First-principles data

Q: What does HSE06 with r2SCAN's spin-orbit shift give for a bilayer with phosphorene on top of In2Se3-tet?
A: The computed energy gap of In2Se3-tet is 1.504 eV and the computed energy gap of phosphorene is 1.554 eV.

Task: estimate the r2SCAN meta-GGA result for Ca2MgIn5 in I4/mmm, no. 139.
Answer: σ_abs/V for a small spherical nanoparticle in water at λ = 400–700 nm 12 μm²/μm³ and σ_abs/V for a small spherical nanoparticle in water at λ = 700–1350 nm 2.1 μm²/μm³

Q: What does r2SCAN+rVV10 give for RbGaS2 in C2/c (at 300 K)?
A: The lattice thermal conductivity is 1.2 W/(m·K), the monoisotopic lattice thermal conductivity is 1.2 W/(m·K), the κ_ph with boundary scattering for 100 nm grains is 0.88 W/(m·K), the phonon thermal diffusivity is 0.79 mm²/s, the isochoric heat capacity Cv is 1.47 MJ/(m³ K) and the heat-capacity-weighted anharmonic phonon linewidth as a percentage of frequency is 3.6.

Task: estimate the r2SCAN+rVV10 result for the α-Ga (111)/cubic CdSe (110) interface.
Answer: shortest nearest-neighbor distance across the interface 2.45 Å and interface dipole (ID) -0.719 eV

Task: estimate the r2SCAN+rVV10 result for La2YInN in P4/mmm, no. 123.
Answer: magnitude of C_Q(N) 0.537 MHz and highest N NQR frequency 0.403 MHz

Task: estimate the r2SCAN meta-GGA result for the neutral B vacancy in Nb2CrB2 in P4/mbm, no. 127 (B-rich).
Answer: formation energy E_f 3.2 eV

Task: estimate the r2SCAN meta-GGA result for La16RuO16Se3S8 in Cm, no. 8.
Answer: volume 21 Å³/atom

Task: estimate the r2SCAN meta-GGA result for the (101) surface of NdMnPO in P4/nmm (ending in P over MnO) (remark: 4f moments left out).
Answer: site-projected magnetic moment of the outermost Mn atoms 3.81 Bohr magnetons

Q: What does r2SCAN meta-GGA give for La3Fe in Pnma?
A: The E_form is 0.1 eV atom⁻¹.

Task: estimate the r2SCAN+U result for MgFeTi4O10 in Amm2.
Answer: stiffness coefficient c44 52.5 GPa, stiffness coefficient c55 71.2 GPa and stiffness coefficient c66 74.8 GPa

Q: What does M06-2X give for the neutral Cr vacancy (site 3 of 3) in CsCr5Se8 in C2/m, no. 12 (28-atom simulation cell) (remark: doubtful)?
A: The computed largest spacing between adjacent energy levels near the Fermi level is 1.944 eV, the computed electronic gap between occupied and empty levels is 1.944 eV, the total spin moment per cell is 24 Bohr magnetons and the maximum site-projected spin moment is 3.352 Bohr magnetons.

Task: estimate the r2SCAN meta-GGA result for CaAu2Ga5 in Immm, no. 71.
Answer: calcium electric field gradient (V_zz) 2.76 ×10²¹ V/m², asymmetry parameter of the electric field gradient at Ca 0.02, magnitude of C_Q(Ca) 2.72 MHz and highest Ca NQR frequency 0.583 MHz

Q: What does r2SCAN+U+rVV10 give for CaInVCl6 in P312, no. 149?
A: The magnitude of C_Q(In) is 28.8 MHz, the highest In NQR frequency is 4.80 MHz, the vanadium electric field gradient (V_zz) is 7.30 ×10²¹ V/m², the asymmetry parameter of the electric field gradient at V is 0.00, the magnitude of C_Q(V) is 9.18 MHz and the highest V NQR frequency is 1.97 MHz.

Task: estimate the r2SCAN with HSE06 band edges result for interstitial H in InNbO4 in P2/c (in the growth that favours it most) (remark: further charges may be stable).
Answer: formation energy at the VBM for charge state +1 -2.46 eV, formation energy at the VBM for charge state 0 1.69 eV and formation energy at the VBM for charge state -1 6.77 eV

Q: What does r2SCAN meta-GGA give for Sr2PdZnAl6 in R-3?
A: The reflectance at a wavelength of 450 nm is 60 %, the reflectance at a wavelength of 550 nm is 59 %, the reflectance at a wavelength of 633 nm is 59 % and the reflectance at a wavelength of 650 nm is 59 %.

Q: What does r2SCAN+rVV10 give for C10H7F3N2O2S in P-1, no. 2?
A: The energy spacing of the two uppermost valence bands is 0.06 eV.

Task: estimate the HSE06 hybrid DFT result for Ti2V3C4 in C2/m, no. 12 (under an applied pressure of 4 GPa).
Answer: N(E) within ~0.2 eV of E_F 0.296 states/eV per atom

Task: estimate the r2SCAN meta-GGA result for La4Co2In5 in P2/m, no. 10.
Answer: magnetic moment on the cobalt atom 1.50 Bohr magnetons

Task: estimate the r2SCAN+rVV10 result for the rhombohedral Ti2O3 (0001)/hexagonal CdSe (0001)A interface.
Answer: shortest nearest-neighbor distance across the interface 2.64 Å and interface dipole (ID) -0.145 eV

Task: estimate the r2SCAN with HSE06 band edges result for interstitial O in Sr6TiO8 in Fm-3m, no. 225.
Answer: (+1/0) defect level above the top of the valence band 0.75 eV, (+1/0) defect level below the bottom of the conduction band 3.99 eV, (0/-1) defect level above the top of the valence band 2.55 eV, (0/-1) defect level below the bottom of the conduction band 2.20 eV, (-1/-2) defect level above the top of the valence band 2.73 eV and (-1/-2) defect level below the bottom of the conduction band 2.02 eV

Task: estimate the HSE06 hybrid DFT result for PtSc4Se2S in P2/m, no. 10.
Answer: computed band gap 0.0 eV

Q: What does r2SCAN meta-GGA give for an Al–Mg defect pair (Al_Si–Mg_Si) in alpha-quartz SiO2 in P3_221, no. 154 (remark: Al_Si–Mg_Si(-3) may not be converged)?
A: The complex binding energy for Al_Si′ + Mg_Si′′ ⇌ (Al_Si-Mg_Si)′′′ (positive means attraction) is -2.17 eV.

Task: estimate the r2SCAN meta-GGA result for Nb5Rh6Pd in Immm.
Answer: DOS at the Fermi level 0.89 per eV per atom

Q: What does GGA-PBEsol give for ordered GaP0.5Sb0.5 in Cm, no. 8?
A: The volume is 24 Å³/atom.